First-principles data

- Mg₃Zn₄ [P6₃/m]: r2SCAN meta-GGA real part ε1 of the complex permittivity for 633 nm light -38, imaginary relative permittivity (2nk) at 633 nm 24